Simulation summary

r²SCAN+rVV10 predicts that an orthorhombic YF₃ (010)/fcc Cu (110) junction (remark: an idealized interface; this method failed its lab check) has an ion-relaxed inverse interfacial capacitance Ci⁻¹ of 1.2 m²/F and an additional equivalent oxide thickness (EOT) including ionic relaxation of 0.4 angstrom. r²SCAN+rVV10 predicts that P21 HfZrO4(001) on Im-3m Mo(100) (remark: an idealized interface; this method failed its lab check) has an ion-relaxed inverse interfacial capacitance Ci⁻¹ of 0.0 m²/F and an additional equivalent oxide thickness (EOT) including ionic relaxation of 0.0 angstrom. r²SCAN+rVV10 predicts that a monoclinic HfZrO₄ (001)/tetragonal WSi₂ (001) junction (remark: an idealized interface; this method failed its lab check) has an ion-relaxed inverse interfacial capacitance Ci⁻¹ of 0.5 m²/F and an additional equivalent oxide thickness (EOT) including ionic relaxation of 0.2 angstrom. r²SCAN+rVV10 gives Pnma CaZrO3(010) on P4/mmm TiAl(110) (remark: it rests on a soft mode; an idealized interface; this method failed its lab check) an ion-relaxed inverse interfacial capacitance Ci⁻¹ of 0.8 m²/F and an additional equivalent oxide thickness (EOT) including ionic relaxation of 0.3 angstrom.